r²SCAN gives Na6H5F (space group C2/m) a volume of the conventional unit cell of 322.1 Å³ and a number of formula units Z of 2.
HSE06 gives Bi4Cu4W7TeO32 (space group P1) a volume of the conventional unit cell (48 atoms) of 652.8 Å³.
SCAN predicts that MgSe (space group P42/mnm) has a volume of the conventional unit cell (Z = 4) of 216.8 Å³.
PBEsol predicts that NaRb4H5 (space group R-3m) has a volume of the conventional unit cell (hexagonal axes) of 700.9 Å³, a number of formula units Z of 3 and a volume per atom of 23.36 Å³.
r²SCAN predicts that Ga3Ge2 (space group P21/m) has a volume of the conventional unit cell of 1699 Å³ and a number of atoms in the cell of 80.
HSE06 predicts that NbWMo4 (space group Cmmm) has a volume of the conventional unit cell (Z = 2) of 189.7 Å³.
r2SCAN+rVV10 predicts that ArAs2 (space group P-3m1) has a volume of the conventional unit cell (Z = 1) of 89.79 Å³.
PBEsol gives Ag2BaGeSe3S (space group Cm) a volume of the conventional unit cell of 401.1 Å³ and a number of atoms in the cell of 16.
SCAN0 gives ZnLiKTe2 (space group P3m1) a volume of the conventional unit cell of 144.9 Å³, a number of formula units Z of 1 and a volume per atom of 28.98 Å³.
HSE06 predicts that Al2PtNi (space group P4/mmm) has a volume of the conventional unit cell (Z = 1) of 52.84 Å³.
PBEsol gives Mg2ScSe3F (space group P-6m2) a volume of the conventional unit cell (Z = 1) of 126.6 Å³.
Stillinger-Weber (force field) gives Cd6Se5Te (space group Cm) a volume of the conventional unit cell (Z = 2) of 687.8 Å³.
SevenNet-0 (machine-learned potential) gives Cu6Au5Mn (space group Immm) a volume of the conventional unit cell (Z = 2) of 353.5 Å³ and a volume per atom of 14.73 Å³.
r²SCAN gives EuLi2GeS4 (space group I-42m) a volume of the conventional unit cell of 328.8 Å³, a number of atoms in the cell of 16 and a volume per atom of 20.55 Å³.
optB86b-vdW gives RhPtW (space group I4mm) a volume of the conventional unit cell (6 atoms) of 89.71 Å³.
PBEsol gives Zn4MgS4Se (space group R3m) a volume of the conventional unit cell (hexagonal axes) of 614.7 Å³, a number of formula units Z of 3 and a volume per atom of 20.49 Å³.
PET-MAD-S 1.6 (machine-learned potential) gives WIn (space group Pm-3m) a volume of the conventional unit cell of 35.93 Å³, a number of formula units Z of 1 and a volume per atom of 17.97 Å³.
rev-vdW-DF2 gives TaGe (space group F-43m) a volume of the conventional unit cell of 199.8 Å³ and a number of formula units Z of 4.
r²SCAN predicts that Ti2YC2 (space group P-3m1) has a volume of the conventional unit cell (Z = 1) of 72.55 Å³.
r²SCAN gives Nb3TaPb2Ba2O12 (space group I4mm) a volume of the conventional unit cell (40 atoms) of 543.3 Å³.
N12 gives Hg2SnPb2Se5 (space group I4mm) a volume of the conventional unit cell of 528.4 Å³ and a number of formula units Z of 2.
MACE-MPA-0 (machine-learned potential) predicts that Ni2Co2Zr3Si5 (space group Pmm2) has a volume of the conventional unit cell of 189.2 Å³ and a number of formula units Z of 1.
PBEsol gives CdMgSe2 (space group I-42d) a volume of the conventional unit cell (16 atoms) of 434.3 Å³ and a volume per atom of 27.14 Å³.
r2SCAN+U gives CoAgCaF6 (space group P21/c) a volume of the conventional unit cell (36 atoms) of 488.2 Å³ and a volume per atom of 13.56 Å³.